Q: What does r²SCAN give for La2Cu5Au5 (space group Pmmm, No. 47)?
A: The ρ × λ (worst axis) is 18.8 ×10⁻¹⁶ Ω m².

Q: What does r²SCAN give for La2(SO4)3 (space group R-3c, No. 167)?
A: The highest phonon frequency ω_max is 1246 cm^-1, the highest LO phonon frequency at Γ is 1246 cm^-1, the mean vibrational frequency is 474 cm^-1, the Debye characteristic temperature from the first moment of the phonon spectrum is 910 K, the maximum phonon gap width Δω_max is 403 cm^-1 and the zero-point energy correction is 88.2 meV atom⁻¹.

Q: What does r2SCAN+rVV10 with HSE06 band edges give for substitutional carbon on the arsenic site in Ba2CaAl2As4 (space group C2/m, No. 12) (4i site, fractional coordinates 0.21, 0, 0.18, growth regime where this defect forms most readily)?
A: The defect formation energy at the valence band maximum (q = 0) is 2.49 eV and the defect formation energy at the valence band maximum (q = -1) is 2.52 eV.

Task: estimate the r2SCAN+rVV10 result for C32H40N2O4 (space group P1, No. 1).
Answer: mean atoms-in-molecules (AIM) charge on C 0.11 e, mean atoms-in-molecules (AIM) charge on H 0.07 e, mean atoms-in-molecules (AIM) charge on O -1.24 e and mean atoms-in-molecules (AIM) charge on N -0.84 e